Computed values

r2SCAN run on Ba2MgC6O6N6 (R-3) finished: energy separation ΔE to the next valence band = 0.01 eV